Simulation summary

Crystal & Space group & Case & Functional & Remark & Surface energy [J m-2] \\
\hline
YFe$_4$Ge$_2$(001) surface & P4$_2$/mnm & terminated by YFe$_4$Ge$_2$ over YFe$_4$Ge$_2$ & DFT (r2SCAN) & - & 1.64 \\
Ca$_{13}$Rh$_2$(111) surface & P$\bar{1}$ & terminated by Ca over Ca, Ca, Ca, Ca, Ca and Rh & DFT (r2SCAN) & - & 0.48 \\
SmTiO$_3$Cl(001) surface & C2/m & terminated by Cl over Sm & DFT (r2SCAN) & - & 0.35 \\
RbAu(311) surface & Fm$\bar{3}$m & - & r²SCAN+rVV10 & - & 0.31 \\
CsCuCdS2 & Cmme & (010) surface & DFT (r2SCAN) & may be polar & 0.83 \\